Simulation summary

* LiHoO2 (P21/c): r2SCAN vibrational free energy (50 K) 62 meV/atom, vibrational free energy (100 K) 61 meV/atom, vibrational free energy (200 K) 51 meV/atom, vibrational free energy (298 K) 34 meV/atom, vibrational free energy (600 K) -54 meV/atom, vibrational free energy (1000 K) -228 meV/atom